We ran r2SCAN on Ga5La3O12 (Ia-3d, No. 230) and found that its heat of formation is -2.75 eV atom⁻¹.